With r2SCAN meta-GGA, we obtain for monoclinic Na2ZnCo2O5 in C2/m, No. 12 an atomic volume of 9 Å^3/atom.

With r²SCAN+U, we obtain for cubic Rb2NiPdF6 in Fm-3m, No. 225 a maximum magnetic moment on an individual atom of 1.69 μB, a magnetisation μ0M of 0.00 T and an energy of the lowest non-ferromagnetic order relative to the ferromagnetic state of -163 meV per magnetic atom.

With DFT (PBEsol), we obtain for hexagonal TaAl5 in P6322, No. 182 an average DOS within approximately ±0.4 eV of the Fermi level of 0.526 states/eV per atom, a Voigt–Reuss–Hill shear modulus of 67.87 GPa, a polycrystalline Young's modulus (Hill) of 170.2 GPa, a C11 of 185.8 GPa, a C12 of 64.88 GPa and a C13 of 80.22 GPa.

Calculations on orthorhombic NiB in Cmcm, No. 63 (at a pressure of 6 GPa) with DFT (PBEsol) yield a distance from Ni to its farthest first-shell neighbor of 2.134 Å and a dilatation ΔV/V of -2.013 %.